Simulation summary

| compound | space group | method | remark | result |
|---|---|---|---|---|
| Mn2Hg15O3 | P1 | DFT-r2SCAN | - | total spin moment 0.00 μB/formula unit |
| Hg2Zn2(SO4)3 | C2 | r²SCAN+rVV10 | - | net magnetic moment 0.00 μB per formula unit |
| Gd3As5O12 | I-43m | DFT-r2SCAN | the magnetic order is undecided | net magnetic moment 7.0 μB per formula unit |
| MgMnPCl | R3m | DFT-r2SCAN | not the ground state | magnetic moment 4.89 μB/formula unit |
| CuFeZr2O6 | R3 | r²SCAN+rVV10 | another spin order may be lower | total spin moment 5.0 μB per formula unit |
| CoFeScO4 | R3m | r²SCAN+U | - | total spin moment per formula unit 0.00 μB |
| Fe2NiPt | P4/mmm | MS1 | - | magnetic moment 6.86 μB/formula unit |
| Zr10C9 | C2/c | DFT-r2SCAN | - | total magnetic moment 0.00 μB/formula unit |